Computed values

Zr₆ZnTe₂ [P6̄2m] was studied in r2SCAN, where its bare plasma frequency ωpl equals 2.04 eV, its r.m.s. Fermi speed equals 2.93 ×10⁵ m/s, its electrical resistivity times electron MFP equals 37.1 ×10⁻¹⁶ Ω m², its lowest free-carrier plasma energy equals 1.82 eV, its max. plasma freq. equals 2.42 eV and its ρ × λ (best axis) equals 31.9 ×10⁻¹⁶ Ω m². Ca₂CoSi [Fmm2] was studied in r2SCAN+rVV10, where its bare plasma frequency ωpl equals 2.80 eV, its r.m.s. Fermi speed equals 3.23 ×10⁵ m/s, its electrical resistivity times electron MFP equals 22.3 ×10⁻¹⁶ Ω m², its lowest free-carrier plasma energy equals 1.29 eV, its max. plasma freq. equals 3.56 eV and its ρ × λ (best axis) equals 14.2 ×10⁻¹⁶ Ω m². Within r2SCAN+rVV10, NbMoTe₄ [C2/m] is found to have a bare plasma frequency ωpl of 2.18 eV, a r.m.s. Fermi speed of 3.51 ×10⁵ m/s, an electrical resistivity times electron MFP of 39.6 ×10⁻¹⁶ Ω m², a lowest free-carrier plasma energy of 0.71 eV, a max. plasma freq. of 3.03 eV and a ρ × λ (best axis) of 23.6 ×10⁻¹⁶ Ω m². Y₃Ga₂Si₂ [C2/m] was studied in r2SCAN, where its bare plasma frequency ωpl equals 3.23 eV, its r.m.s. Fermi speed equals 4.32 ×10⁵ m/s, its electrical resistivity times electron MFP equals 21.8 ×10⁻¹⁶ Ω m², its lowest free-carrier plasma energy equals 2.32 eV, its max. plasma freq. equals 3.83 eV and its ρ × λ (best axis) equals 15.8 ×10⁻¹⁶ Ω m². Ca₂Ag₇In₁₂ [P6̄] was studied in r2SCAN, where its bare plasma frequency ωpl equals 4.01 eV, its r.m.s. Fermi speed equals 6.23 ×10⁵ m/s, its electrical resistivity times electron MFP equals 20.6 ×10⁻¹⁶ Ω m², its lowest free-carrier plasma energy equals 3.41 eV, its max. plasma freq. equals 4.99 eV and its ρ × λ (best axis) equals 14.0 ×10⁻¹⁶ Ω m². BaLa₂In₃ [P4/mmm] was studied in r2SCAN, where its bare plasma frequency ωpl equals 3.35 eV, its r.m.s. Fermi speed equals 4.30 ×10⁵ m/s, its electrical resistivity times electron MFP equals 26.0 ×10⁻¹⁶ Ω m², its lowest free-carrier plasma energy equals 2.78 eV, its max. plasma freq. equals 3.61 eV and its ρ × λ (best axis) equals 20.8 ×10⁻¹⁶ Ω m². Within r2SCAN, Sc₂MgSn₃ [C2/c] is found to have a bare plasma frequency ωpl of 2.88 eV, a r.m.s. Fermi speed of 4.08 ×10⁵ m/s, an electrical resistivity times electron MFP of 25.8 ×10⁻¹⁶ Ω m², a lowest free-carrier plasma energy of 2.53 eV, a max. plasma freq. of 3.34 eV and a ρ × λ (best axis) of 19.7 ×10⁻¹⁶ Ω m². SrMgRh [P6̄2m] was studied in r2SCAN, where its bare plasma frequency ωpl equals 2.59 eV, its r.m.s. Fermi speed equals 3.39 ×10⁵ m/s, its electrical resistivity times electron MFP equals 26.5 ×10⁻¹⁶ Ω m², its lowest free-carrier plasma energy equals 2.51 eV, its max. plasma freq. equals 2.73 eV and its ρ × λ (best axis) equals 25.8 ×10⁻¹⁶ Ω m². SrCr3(BO3)4 [R32] was studied in r2SCAN+U, where its bare plasma frequency ωpl equals 0.69 eV, its r.m.s. Fermi speed equals 0.86 ×10⁵ m/s, its electrical resistivity times electron MFP equals 93.6 ×10⁻¹⁶ Ω m², its lowest free-carrier plasma energy equals 0.64 eV, its max. plasma freq. equals 0.78 eV and its ρ × λ (best axis) equals 75.6 ×10⁻¹⁶ Ω m². Within r2SCAN, Mo6AlGe [Pm-3] is found to have a bare plasma frequency ωpl of 5.08 eV, a r.m.s. Fermi speed of 5.42 ×10⁵ m/s and an electrical resistivity times electron MFP of 10.7 ×10⁻¹⁶ Ω m². Ca₃PtAg₂ [Cmmm] was studied in r2SCAN, where its bare plasma frequency ωpl equals 5.02 eV, its r.m.s. Fermi speed equals 5.90 ×10⁵ m/s, its electrical resistivity times electron MFP equals 13.0 ×10⁻¹⁶ Ω m², its lowest free-carrier plasma energy equals 4.93 eV, its max. plasma freq. equals 5.12 eV and its ρ × λ (best axis) equals 12.0 ×10⁻¹⁶ Ω m². NbVMn₄ [F4̄3m] was studied in r2SCAN, where its bare plasma frequency ωpl equals 1.70 eV, its r.m.s. Fermi speed equals 1.52 ×10⁵ m/s and its electrical resistivity times electron MFP equals 28.2 ×10⁻¹⁶ Ω m². La₂PdZn₅ [Cmcm] was studied in r2SCAN, where its bare plasma frequency ωpl equals 2.89 eV, its r.m.s. Fermi speed equals 3.27 ×10⁵ m/s, its electrical resistivity times electron MFP equals 21.6 ×10⁻¹⁶ Ω m², its lowest free-carrier plasma energy equals 2.29 eV, its max. plasma freq. equals 3.67 eV and its ρ × λ (best axis) equals 14.3 ×10⁻¹⁶ Ω m². MnRu₂ [Cmcm] was studied in r2SCAN, where its bare plasma frequency ωpl equals 3.52 eV, its r.m.s. Fermi speed equals 2.83 ×10⁵ m/s, its electrical resistivity times electron MFP equals 12.2 ×10⁻¹⁶ Ω m², its lowest free-carrier plasma energy equals 2.97 eV, its max. plasma freq. equals 4.07 eV and its ρ × λ (best axis) equals 9.31 ×10⁻¹⁶ Ω m². CaPdAl₃ [P2₁/m] was studied in r2SCAN, where its bare plasma frequency ωpl equals 4.81 eV, its r.m.s. Fermi speed equals 6.26 ×10⁵ m/s, its electrical resistivity times electron MFP equals 14.6 ×10⁻¹⁶ Ω m², its lowest free-carrier plasma energy equals 3.64 eV, its max. plasma freq. equals 5.96 eV and its ρ × λ (best axis) equals 10.3 ×10⁻¹⁶ Ω m². Within r2SCAN, Sr₃ZnGe₂ [Pnma] is found to have a bare plasma frequency ωpl of 1.23 eV, a r.m.s. Fermi speed of 2.22 ×10⁵ m/s, an electrical resistivity times electron MFP of 89.5 ×10⁻¹⁶ Ω m², a lowest free-carrier plasma energy of 0.47 eV, a max. plasma freq. of 2.01 eV and a ρ × λ (best axis) of 38.0 ×10⁻¹⁶ Ω m². Within r2SCAN, Ca₃In₂Ga₉ [Immm] is found to have a bare plasma frequency ωpl of 5.16 eV, a r.m.s. Fermi speed of 8.20 ×10⁵ m/s, an electrical resistivity times electron MFP of 16.3 ×10⁻¹⁶ Ω m², a lowest free-carrier plasma energy of 4.65 eV, a max. plasma freq. of 5.59 eV and a ρ × λ (best axis) of 15.0 ×10⁻¹⁶ Ω m². Within r2SCAN, Zr₂Ir₄GaSi₃ [P4̄m2] is found to have a bare plasma frequency ωpl of 3.85 eV, a r.m.s. Fermi speed of 4.36 ×10⁵ m/s, an electrical resistivity times electron MFP of 15.8 ×10⁻¹⁶ Ω m², a lowest free-carrier plasma energy of 2.44 eV, a max. plasma freq. of 4.38 eV and a ρ × λ (best axis) of 12.4 ×10⁻¹⁶ Ω m². SbAs [R-3m] was studied in r2SCAN+rVV10, where its bare plasma frequency ωpl equals 2.04 eV, its r.m.s. Fermi speed equals 7.92 ×10⁵ m/s, its electrical resistivity times electron MFP equals 96.0 ×10⁻¹⁶ Ω m², its lowest free-carrier plasma energy equals 1.99 eV, its max. plasma freq. equals 2.14 eV and its ρ × λ (best axis) equals 84.4 ×10⁻¹⁶ Ω m². Within r2SCAN, Cu5Ge2 [R3m] is found to have a bare plasma frequency ωpl of 7.48 eV, a r.m.s. Fermi speed of 9.84 ×10⁵ m/s, an electrical resistivity times electron MFP of 8.78 ×10⁻¹⁶ Ω m², a lowest free-carrier plasma energy of 7.16 eV, a max. plasma freq. of 7.64 eV and a ρ × λ (best axis) of 8.43 ×10⁻¹⁶ Ω m². HfCo₂SiB [I4mm] was studied in r2SCAN, where its bare plasma frequency ωpl equals 4.50 eV, its r.m.s. Fermi speed equals 4.33 ×10⁵ m/s, its electrical resistivity times electron MFP equals 12.3 ×10⁻¹⁶ Ω m², its lowest free-carrier plasma energy equals 3.76 eV, its max. plasma freq. equals 5.71 eV and its ρ × λ (best axis) equals 8.65 ×10⁻¹⁶ Ω m². BiGeTe₃ [P2₁/m] was studied in r2SCAN+rVV10, where its bare plasma frequency ωpl equals 2.74 eV, its r.m.s. Fermi speed equals 5.53 ×10⁵ m/s, its electrical resistivity times electron MFP equals 38.1 ×10⁻¹⁶ Ω m², its lowest free-carrier plasma energy equals 1.22 eV, its max. plasma freq. equals 3.48 eV and its ρ × λ (best axis) equals 23.3 ×10⁻¹⁶ Ω m². CoInSn₂Te [P4/mmm] was studied in r2SCAN+rVV10, where its bare plasma frequency ωpl equals 1.38 eV, its r.m.s. Fermi speed equals 3.76 ×10⁵ m/s, its electrical resistivity times electron MFP equals 106 ×10⁻¹⁶ Ω m², its lowest free-carrier plasma energy equals 1.26 eV, its max. plasma freq. equals 1.58 eV and its ρ × λ (best axis) equals 97.5 ×10⁻¹⁶ Ω m². Within r2SCAN, Y₄TlIn₃ [P4/mmm] is found to have a bare plasma frequency ωpl of 3.64 eV, a r.m.s. Fermi speed of 5.14 ×10⁵ m/s, an electrical resistivity times electron MFP of 23.0 ×10⁻¹⁶ Ω m², a lowest free-carrier plasma energy of 3.26 eV, a max. plasma freq. of 3.81 eV and a ρ × λ (best axis) of 21.5 ×10⁻¹⁶ Ω m². Ni₅Cu₂Zn₄ [P1̄] was studied in r2SCAN, where its bare plasma frequency ωpl equals 4.60 eV, its r.m.s. Fermi speed equals 4.01 ×10⁵ m/s, its electrical resistivity times electron MFP equals 10.3 ×10⁻¹⁶ Ω m², its lowest free-carrier plasma energy equals 4.47 eV, its max. plasma freq. equals 4.78 eV and its ρ × λ (best axis) equals 9.84 ×10⁻¹⁶ Ω m². Within r2SCAN, Zr₂CoB₆ [Pbam] is found to have a bare plasma frequency ωpl of 1.71 eV, a r.m.s. Fermi speed of 2.58 ×10⁵ m/s, an electrical resistivity times electron MFP of 46.1 ×10⁻¹⁶ Ω m², a lowest free-carrier plasma energy of 1.51 eV, a max. plasma freq. of 2.00 eV and a ρ × λ (best axis) of 33.9 ×10⁻¹⁶ Ω m². VCrRh₆ [P4/mmm] was studied in r2SCAN, where its bare plasma frequency ωpl equals 5.23 eV, its r.m.s. Fermi speed equals 3.86 ×10⁵ m/s, its electrical resistivity times electron MFP equals 7.70 ×10⁻¹⁶ Ω m², its lowest free-carrier plasma energy equals 4.93 eV, its max. plasma freq. equals 5.37 eV and its ρ × λ (best axis) equals 7.36 ×10⁻¹⁶ Ω m². Within r2SCAN+rVV10, La5Te6 [C2/m] is found to have a bare plasma frequency ωpl of 3.27 eV, a r.m.s. Fermi speed of 5.31 ×10⁵ m/s, an electrical resistivity times electron MFP of 25.2 ×10⁻¹⁶ Ω m², a lowest free-carrier plasma energy of 2.99 eV, a max. plasma freq. of 3.59 eV and a ρ × λ (best axis) of 21.1 ×10⁻¹⁶ Ω m². Within r2SCAN, YSc₂Al₉ [P4/mmm] is found to have a bare plasma frequency ωpl of 5.67 eV, a r.m.s. Fermi speed of 8.75 ×10⁵ m/s, an electrical resistivity times electron MFP of 14.2 ×10⁻¹⁶ Ω m², a lowest free-carrier plasma energy of 5.49 eV, a max. plasma freq. of 5.76 eV and a ρ × λ (best axis) of 13.7 ×10⁻¹⁶ Ω m². Within r2SCAN, LaMgSn₂ [I4̄2m] is found to have a bare plasma frequency ωpl of 1.69 eV, a r.m.s. Fermi speed of 4.41 ×10⁵ m/s, an electrical resistivity times electron MFP of 79.1 ×10⁻¹⁶ Ω m², a lowest free-carrier plasma energy of 1.42 eV, a max. plasma freq. of 1.80 eV and a ρ × λ (best axis) of 71.2 ×10⁻¹⁶ Ω m². Within r2SCAN, HfTiCo₂Ir₂Zn₂ [P4̄m2] is found to have a bare plasma frequency ωpl of 2.70 eV, a r.m.s. Fermi speed of 3.47 ×10⁵ m/s, an electrical resistivity times electron MFP of 25.6 ×10⁻¹⁶ Ω m², a lowest free-carrier plasma energy of 2.00 eV, a max. plasma freq. of 2.99 eV and a ρ × λ (best axis) of 21.3 ×10⁻¹⁶ Ω m². VRhGe [Pnma] was studied in r2SCAN, where its bare plasma frequency ωpl equals 2.07 eV, its r.m.s. Fermi speed equals 1.73 ×10⁵ m/s, its electrical resistivity times electron MFP equals 21.2 ×10⁻¹⁶ Ω m², its lowest free-carrier plasma energy equals 1.41 eV, its max. plasma freq. equals 2.50 eV and its ρ × λ (best axis) equals 15.3 ×10⁻¹⁶ Ω m².